compound  space group  system  theory  remark  result
Ag3Ba2Ga  Imm2, No. 44  -  r2SCAN  -  K0 37 GPa
Ba2PSbZn  P2_1/m, No. 11  -  r2SCAN  -  one-dimensional root-mean-square displacement of barium at 0 K 4.3 pm; one-dimensional root-mean-square displacement of barium at 300 K 11.9 pm
Y4AgTe3  Cmmm  -  r2SCAN+rVV10  -  R at λ = 450 nm 25 %; R at λ = 550 nm 30 %; R at λ = 633 nm 36 %; R at λ = 650 nm 37 %
As2Ga6InSb5  R3m, No. 160  -  vdW-DF-C09  doubtful: it includes the strain energy of another functional's geometry  E_form -0.1 eV per atom
SrYb(OH)2Br2  P3m1  -  r2SCAN  -  energy above the hull (EAH) 69 meV atom⁻¹; cohesive energy of the solid 4.24 eV per atom; crystal density 5.05 g/cc; formation energy per atom including spin-orbit coupling -2.126 eV per atom
O13Sc2Te5  P-1, No. 2  -  r2SCAN+rVV10  -  volume per atom 14 Å^3/atom
CrNiPdPt  P2/m, No. 10  -  LAK  -  net magnetization 0.2 μB/atom
scheelite O4SrW  -  O_i center  HSE06  -  (+1/0) defect level above the top of the valence band 1.11 eV; (+1/0) defect level below the bottom of the conduction band 4.94 eV; (0/−1) defect level above the top of the valence band 3.25 eV; (0/−1) defect level below the bottom of the conduction band 2.80 eV; (−1/−2) defect level above the top of the valence band 3.39 eV; (−1/−2) defect level below the bottom of the conduction band 2.66 eV